Calculated properties

Calculations on the (011) facet of SrP₂O₆ (strontium metaphosphate) (P2₁/c) (O termination above PO₂) with r2SCAN meta-GGA yield a specific surface energy of 0.6 J m-2.
With r²SCAN+rVV10, we obtain for CeYSe₃ (cerium yttrium selenide) (Cmcm) a valence band effective density of states Nv at 300 K of 2.5e+20 per cm³, a ΔE to next VB (same spin) of 0.00 eV and a depth of the opposite-spin valence-band top below the VBM of 0.51 eV.
With r2SCAN meta-GGA, we obtain for La₂O₇SbY (Imma) a mean La on-site force constant of 184 N/m, a mean Y on-site force constant of 242 N/m, a mean Sb on-site force constant of 549 N/m and a mean O on-site force constant of 176 N/m.
Calculations on MgGa2SiN4 (I-42m) with r2SCAN meta-GGA yield a mean Bader basin volume V_Bader of Mg of 5.1 Å³, a mean Bader basin volume V_Bader of Ga of 9.4 Å³, a mean Bader basin volume V_Bader of Si of 3.3 Å³ and a mean Bader basin volume V_Bader of N of 15.1 Å³.
Calculations on the (112̄) facet of CoNiSi (cobalt nickel silicide) (C2/m) with r2SCAN meta-GGA yield a workfunction of 4.9 eV.
With r2SCAN meta-GGA, we obtain for CHfSZr (P3̄m1) a K0 of 178 GPa.
With r2SCAN meta-GGA, we obtain for As₂O₈PbSn (C2/m) a me*[010] of 0.39 m_e, an electron effective mass in a direction tilted 14 degrees from the c axis of 0.48 m_e and an effective mass of electrons at an angle of 14° to the normal of the (100) plane of 0.71 m_e.
With r2SCAN meta-GGA, we obtain for intermetallic Zr₂Co₂Li (Immm) a V/N of 16 Å^3/atom.
Calculations on BO₃Rh (R3̄c) (temperature: 500) with r2SCAN meta-GGA yield a c-axis lattice thermal conductivity at 500 K from the Boltzmann transport equation with r2SCAN of 31.09 W/m-K.
Calculations on O₄SbSc (P2₁/c) with HSE06 hybrid DFT yield a computed minimum direct band gap of 4.09 eV.
With r2SCAN meta-GGA, we obtain for Fe₃ZnSb₈ (iron zinc antimonide) (P2/m) a ħω_p of 2.99 eV, a root-mean-square Fermi velocity of 4.89 ×10⁵ m/s, a ρλ of 28.9 ×10⁻¹⁶ Ω m², a smallest principal plasma frequency of 1.88 eV, a maximum Drude plasma frequency of 4.31 eV and a ρλ product along the best axis of 15.0 ×10⁻¹⁶ Ω m².
Calculations on YTaO₄ (yttrium tantalate) (P4̄m2) (pressure: 5 GPa) with r2SCAN meta-GGA yield a lowest optical-branch frequency at the BZ center (negative for an imaginary mode) of -165.8 1/cm.
Calculations on N₂SZr₃ (P6₃/mmc) with r2SCAN meta-GGA yield a n(Zr 4d) per atom summed over filled states of 2.6, a centroid of the occupied Zr 4d PDOS (EF = 0) of -3.66 eV, a n(N 2p) per atom summed over filled states of 4.1, a centroid of the occupied N 2p PDOS (EF = 0) of -5.22 eV, a n(S 3p) per atom summed over filled states of 4.5 and a centroid of the occupied S 3p PDOS (EF = 0) of -5.41 eV.
With MACE-MPA-0 (machine-learned potential), we obtain for Cd₃O₈P₂ (P1̄) (remark: without LO-TO splitting) a highest-frequency Γ mode without LO–TO splitting of 998 1/cm.
With HSE06+D3(BJ), we obtain for Hf₂S₄Se₂Zr (P3m1) an average electron effective mass of 0.54 m_e.
With r2SCAN meta-GGA, we obtain for Pb2ScUS6 (P21/c) a n(Pb 6s) per atom summed over filled states of 2.0, an occupied Pb 6s band center relative to the valence band maximum of -6.56 eV, a n(Pb 6p) per atom summed over filled states of 1.4, a n(Sc 3d) per atom summed over filled states of 1.6, a n(U 6d) per atom summed over filled states of 2.6 and a n(U 5f) per atom summed over filled states of 2.8.
Calculations on the (001) facet of Sc₃Co₂Si₃ (scandium cobalt silicide) (Cmcm) (ScSi termination above Sc) with r2SCAN meta-GGA yield a workfunction of 3.5 eV.
With r²SCAN+rVV10, we obtain for Ba2CuAu3Sb4 (P-4m2) an interband part of Im ε(ω) at a photon energy of 3 eV of 13 and an interband part of Im ε(ω) at a photon energy of 5 eV of 7.5.
With PBEsol+DMFT, we obtain for Ti₂RhSi₂ (titanium rhodium silicide) (P4/mbm) a largest screened d-shell local moment in the paramagnetic phase of 0.126 μB, an instantaneous d-shell moment (maximum over sites) of 1.626 μB and a mass enhancement factor of 1.160.
With r2SCAN meta-GGA, we obtain for intermetallic Sc₄RuZnGa₂ (R3̄m) a Sc 3d partial density of states at the Fermi level per eV per Sc atom of 0.59, a Ru 4d partial density of states at the Fermi level per eV per Ru atom of 0.33, a Zn 3d partial density of states at the Fermi level per eV per Zn atom of 0.011, a Ga 4s partial density of states at the Fermi level per eV per Ga atom of 0.025 and a Ga 4p partial density of states at the Fermi level per eV per Ga atom of 0.16.
With r²SCAN+rVV10, we obtain for Immm LiC(101) on R-3m NaErS2(10-14) a work of separation W_sep of 0.65 J m-2, a shortest nearest-neighbour distance across the interface of 2.39 Å and an interface dipole potential step ΔV of -0.85 eV.
Calculations on the (100) AsCuSe surface (Pnma) (t_film = 11.6 Å) with HSE06 hybrid DFT yield a VBM depth below vacuum of 4.8 eV.
Calculations on PbPu₂Cl₈ (lead plutonium chloride) (C2/m) with HSE06 hybrid DFT yield a computed minimum direct band gap of 3.50 eV.
With r2SCAN meta-GGA, we obtain for Tl4V2O7 (P-3m1) a shortest V–O bond length of 1.69 Å and a shortest Tl–O bond length of 2.47 Å.
With r²SCAN+rVV10, we obtain for LaCuSnSe3 (Cmcm) a n(La 5d) per atom summed over filled states of 1.9, a n(La 4f) per atom summed over filled states of 0.2, an occupied La 4f band center relative to the valence band maximum of -1.48 eV, a n(Cu 3d) per atom summed over filled states of 9.7, an occupied Cu 3d band center relative to the valence band maximum of -1.97 eV and a n(Sn 5s) per atom summed over filled states of 1.9.
With r2SCAN meta-GGA, we obtain for ScInS₃ (scandium indium sulfide) (P2₁/m) a lowest optical-branch frequency at the BZ center (negative for an imaginary mode) of 13.75 1/cm, an orientationally averaged electronic relative permittivity εr,∞ of 6.265 and a long-wavelength index of refraction (isotropic average) of 2.503.
Calculations on Ni on Ga's site in CdGaSbS (R3m) with r²SCAN+rVV10 with HSE06 band edges yield a (0/-1) level relative to the valence band maximum of 0.20 eV and a (0/-1) level's depth below the conduction band minimum of 0.71 eV.
With r2SCAN meta-GGA, we obtain for NbPt2 (Immm) a spectral reflectance R(λ) at 450 nm of 54 %, a spectral reflectance R(λ) at 550 nm of 53 %, a spectral reflectance R(λ) at 633 nm of 57 % and a spectral reflectance R(λ) at 650 nm of 58 %.
With HSE06 hybrid DFT, we obtain for MgRuSe₄ (magnesium ruthenium selenide) (P2₁/c) a computed minimum direct band gap of 1.28 eV.
With MACE-MPA-0 (machine-learned potential), we obtain for Fe2GaGe (Fm-3m) a ΔHf of 0.0 eV per atom.
Calculations on MnFe₆B₂ (manganese iron boride) (Immm) with r2SCAN meta-GGA yield a maximum local magnetic moment of 3.27 μB, a saturation magnetisation μ_0M_s of 2.22 T, an absolute value of the spin polarization at EF of 38 % and an energy gain of the FM state over the most stable alternative spin configuration of 10 meV per magnetic atom.
Calculations on Ba₂CrTaS₆ (barium chromium tantalum sulfide) (Fm3̄m) with r2SCAN meta-GGA yield a net spin moment of 0.0 μ_B/atom.